First-principles data

Compound & Symmetry & Functional & Result \\
\hline
Li2LaCeO2Se2 & P4mm & DFT-r2SCAN & me* (∥ ab) 4.5 m0 \\
NaGdGeO4 & Pnma & DFT-r2SCAN & electron m* (∥ a) 0.47 m0; conduction-band effective mass along c 0.48 m0; conduction-band effective mass along b 0.51 m0 \\